crystal; space group; method; spectral width of the indefinite-permittivity range [eV]; average imaginary part of the interband relative permittivity (800–2500 nm)
orthorhombic CaPdGa intermetallic; No. 62; r2SCAN meta-GGA; 0.00; 34
trigonal Zr2NH2; No. 164; r2SCAN meta-GGA; 0.00; 28
orthorhombic Ca3Zn2Al9 intermetallic; No. 71; r2SCAN meta-GGA; 0.00; 48
Mg2Ag4Zn3; C2/m; r2SCAN meta-GGA; 0.00; 21